KCrCl3 (space group P21/c, no. 14); r2SCAN+U+rVV10; volume of the unit cell: 479.0 Å³; number of formula units Z: 4
strontium carbonate (space group C2/m, no. 12); SevenNet-0 (machine-learned potential); volume of the unit cell (20 atoms): 280.1 Å³
InAlSnO4 (space group Pnma); r2SCAN+rVV10; volume of the unit cell (28 atoms): 376.9 Å³
gamma-CuTi-type ZrAg; EAM (force field) (remark: doubtful: it relaxed to a cell whose proportions differ from the given one's by over 8%); volume of the unit cell: 81.40 Å³; number of atoms in the cell: 4